| Formula | Space group | System | Functional | Remark | Result |
|---|---|---|---|---|---|
| NaTaSiO5 | C2/c | - | r2SCAN+rVV10 | - | enthalpy of formation -3.00 eV per atom |
| YCu2Ge2 | No. 139 | - | r2SCAN | - | dip position in the reflection spectrum 520 nm; R at the reflectance dip 45 % |
| SrZn3 | No. 59 | - | r2SCAN | - | enthalpy of formation -0.24 eV per atom |
| amorphous Al44Nb29Hf27 oxide | - | - | r2SCAN+rVV10 | a learned potential made the glass | average Z*(Al) 3.07 e; average Z*(Hf) 4.93 e; average Z*(Nb) 5.53 e; average Z*(O) -2.22 e |
| Ba6Sc2Al4O15 | No. 13 | V_O defect, Wyckoff site 4g, x = 0.32, y = 0.18, z = 0.69, growth conditions minimizing the defect's E_form | r2SCAN with HSE06 band edges | further charges may be stable | defect formation energy E^f for a mid-gap Fermi level -1.39 eV |
| AgBi3O4Br2 | No. 38 | - | PBEsol | - | enthalpy of formation -1.07 eV per atom |
| ZrRu2Ge2 | No. 139 | - | MACE-MPA-0 (machine-learned potential) | - | Hill shear modulus 37.29 GPa; polycrystalline Young's modulus (Hill) 103.8 GPa; elastic stiffness c11 209.7 GPa; elastic stiffness c12 125.9 GPa; elastic stiffness c13 130.9 GPa; elastic stiffness c33 243.9 GPa |
| rhombohedral NaLuS2 (10-14) covered by cubic ScPd3 (100) | - | - | r2SCAN+rVV10 | - | smallest cross-interface atomic separation 2.56 Å; interface dipole 0.774 eV |